Computed values

Within HSE06@PBE, ordered Cd0.75Zn0.25Se (P3m1) is found to have a calculated widest gap near the Fermi level of 1.354 eV and a calculated gap between filled and empty levels of 1.354 eV.

Tl3CrBrCl4 (C2) was studied in r2SCAN+U+rVV10, where its density equals 5.87 g/cm³ and its energy above competing phases equals 37 meV/atom.

Na2HgO2 (I4/mmm) was studied in HSE06@PBE, where its calculated smallest direct gap equals 3.186 eV.

L12 TiZn3 was studied in DFT (PBE), where its lowest optical phonon at the zone centre (negative if imaginary) equals 136.1 cm⁻¹.

Within r2SCAN+rVV10, Na2Zr3H4O5 (R3m) is found to have a density of 3.99 g/cm³, an energy above competing phases of 119 meV/atom and a cohesive energy of 5.20 eV/atom.

filled beta-cristobalite-type CsTaN2 was studied in r2SCAN meta-GGA, where its magnetic moment equals 0.00 μB/atom.

Within G₀W₀@r2SCAN (with r2SCAN's spin-orbit coupling added), Bi4Cd2O7I2 (P21) is found to have a calculated least direct gap by G0W0 with spin-orbit coupling of 2.96 eV.

Li2MgTiO4 (C2) was studied in DD-r2SCANH, where its calculated band gap equals 4.57 eV.

Within HSE06 hybrid DFT, LiAs5O12 (P2_1/m) is found to have a magnetic moment of 0.00 μB/atom.

Within DFT (PBEsol), Pb3CdSe4 (R-3m) (in the Pb3CdS4 lattice) is found to have a mean distance to the nearest neighbour of 2.864 Å and a mean distance from the Se site to its 6 nearest neighbours of 2.890 Å.

fcc Pb (pressurized to 1 GPa) was studied in DFT (PBEsol), where its density of states within about 0.2 eV of the Fermi level equals 0.485 states/eV per atom, its mean Fermi velocity equals 14.48 10⁵ m/s, its shear modulus (Hill average) equals 13.25 GPa, its Young's modulus (Hill average) equals 36.63 GPa, its elastic constant C11 equals 60.30 GPa and its elastic constant C12 equals 47.62 GPa. When Pb (Fm-3m) at ambient pressure is measured, the shear modulus is 5.4 GPa and the Young's modulus is 16 GPa (thin rod). When Pb (fcc, Fm-3m) at ambient pressure is measured, the C11 is 49.66 GPa (single crystal, 296 K) and the C12 is 42.31 GPa (single crystal, 296 K).

CsVO3 (Pbcm) was studied in r2SCAN+rVV10, where its density equals 4.13 g/cm³, its energy above competing phases equals -22 meV/atom and its cohesive energy equals 5.44 eV/atom.